DFT results

We ran PBE+D3(BJ) on Mo2S5Se3W2 [P3m1] and found that its unit cell volume is 218.4 Å³, its number of formula units Z is 1 and its volume per atom is 18.20 Å³. When BrF2K3 [Immm] is calculated with HSE06, the unit-cell volume (12 atoms) is 311.1 Å³ and the volume per atom is 25.92 Å³. When SSeZr3 [Cmcm] is calculated with PBEsol, the unit cell volume (Z = 4) is 395.4 Å³. When HgPb2Se5Sn2 [Cm] is calculated with PBEsol (remark: doubtful: the cells may differ in a second way, such as a distortion that only some of them made, so their differences needn't come from the stated change), the volume of the unit cell (20 atoms) is 532.6 Å³. We ran MACE-MPA-0 (machine-learned potential) on In3Ga2Al3N8 [Pm] and found that its unit cell volume is 203.4 Å³ and its number of formula units Z is 1. We ran LC-ωPBE on Bi2Li2MgZn [P-4m2] and found that its cell volume V is 139.6 Å³ and its number of formula units Z is 1. We ran PBEsol on Ga5In2PSb6 [R3m] and found that its unit cell volume (hexagonal axes) is 1218 Å³ and its number of atoms in the cell is 42. We ran PBEsol on Mo7ReSi16 [P4/mmm] and found that its unit-cell volume is 317.0 Å³ and its number of atoms in the cell is 24. When S2Ti [Cm] is calculated with rVV10, the unit cell volume (6 atoms) is 117.6 Å³. We ran r²SCAN+rVV10 on Nb2RhTe6 [C2/m] and found that its unit-cell volume is 476.3 Å³ and its number of formula units Z is 2. We ran PBEsol on Be2Zn2STe3 [R3m] and found that its cell volume (hexagonal axes, 24 atoms) is 546.2 Å³. When AlOTi2 [P6_3/mmc] is calculated with HSE06, the unit cell volume (8 atoms) is 101.1 Å³.